First-principles data

crystal	space group	method	result
CuZrF6	I4/mmm, no. 139	r²SCAN	energy above hull 51 meV/atom; cohesive energy 5.02 eV/atom; density 3.42 g/cm³
Na2BaAs4	C2/c, no. 15	r2SCAN+rVV10	energy above hull 56 meV/atom; cohesive energy 3.05 eV/atom; density 4.36 g/cm³
MnHfCl6	R-3, no. 148	r2SCAN+U+rVV10	energy above hull 28 meV/atom; density 3.91 g/cm³; formation energy with spin-orbit coupling -1.899 eV/atom
Cs4SnGeS6	Cm	r2SCAN+rVV10	energy above hull 2 meV/atom; cohesive energy 3.58 eV/atom; density 3.67 g/cm³; formation energy with spin-orbit coupling -1.159 eV/atom
Tl3Br7Cl	Cm, no. 8	r2SCAN+rVV10	energy above hull 68 meV/atom; cohesive energy 2.30 eV/atom; density 5.69 g/cm³; formation energy with spin-orbit coupling -0.571 eV/atom
Sr3Ca3TiS8	R-3m	r2SCAN+rVV10	energy above hull 55 meV/atom; cohesive energy 5.04 eV/atom; density 3.00 g/cm³
Tl2WF6	P2_1/c, no. 14	r2SCAN+U	energy above hull 0.0 meV/atom; density 6.88 g/cm³
Co2ZrGe4O12	P4/nbm	r2SCAN+U	energy above hull 0.0 meV/atom; density 5.22 g/cm³
EuPdSbO6	P-31c, no. 163	r²SCAN	energy above hull 0.0 meV/atom; cohesive energy 4.59 eV/atom; density 6.72 g/cm³; formation energy with spin-orbit coupling -1.717 eV/atom
Rb2HgF4	I4/mmm, no. 139	r²SCAN	energy above hull 6 meV/atom; cohesive energy 3.16 eV/atom; density 5.15 g/cm³; formation energy with spin-orbit coupling -2.369 eV/atom
TlPbPuBr6	P-31c, no. 163	r2SCAN+rVV10	energy above hull 56 meV/atom; cohesive energy 3.39 eV/atom; density 5.54 g/cm³; formation energy with spin-orbit coupling -1.323 eV/atom
C12H24Al2F12N24Zn3	R-3, no. 148	r2SCAN+rVV10	energy above hull 97 meV/atom; cohesive energy 4.53 eV/atom; density 2.10 g/cm³
Li3Cr2(PO4)2F2	P-1	r2SCAN+U	energy above hull 36 meV/atom; density 3.25 g/cm³
C14H13BrO4	P-1, no. 2	r2SCAN+rVV10	energy above hull 273 meV/atom; cohesive energy 4.93 eV/atom; density 1.72 g/cm³
Na2Co(NO3)4	P21/c	r2SCAN+U	energy above hull 0.0 meV/atom; density 2.43 g/cm³
AgV3O8	P-3m1, no. 164	r²SCAN	energy above hull 102 meV/atom; cohesive energy 5.43 eV/atom; density 3.96 g/cm³
Sr2WO5	Pnma, no. 62	r²SCAN	energy above hull 13 meV/atom; cohesive energy 6.18 eV/atom; density 6.66 g/cm³; formation energy with spin-orbit coupling -2.950 eV/atom
Cd2Sn2SbP3	C2	r2SCAN+rVV10	energy above hull 25 meV/atom; cohesive energy 2.99 eV/atom; density 5.16 g/cm³; formation energy with spin-orbit coupling -0.109 eV/atom
NaLaNb4O12	I4/mmm, no. 139	r²SCAN	energy above hull 35 meV/atom; cohesive energy 6.61 eV/atom; density 4.93 g/cm³
ZnNiF4	Cmmm, no. 65	r2SCAN+U	energy above hull 2 meV/atom; density 4.88 g/cm³
Rb4BiF	Cmcm	r2SCAN+rVV10	energy above hull 7 meV/atom; cohesive energy 2.41 eV/atom; density 4.15 g/cm³; formation energy with spin-orbit coupling -1.279 eV/atom
BaTeO3	P21/m	r²SCAN	energy above hull 0.0 meV/atom; cohesive energy 4.66 eV/atom; density 5.54 g/cm³; formation energy with spin-orbit coupling -2.087 eV/atom
K2Tl2PtO6	C2/m, no. 12	r²SCAN	energy above hull 0.0 meV/atom; cohesive energy 3.70 eV/atom; density 7.31 g/cm³; formation energy with spin-orbit coupling -1.094 eV/atom
SrInPuBr6	P-31c, no. 163	r2SCAN+rVV10	energy above hull 57 meV/atom; cohesive energy 3.69 eV/atom; density 4.53 g/cm³; formation energy with spin-orbit coupling -1.761 eV/atom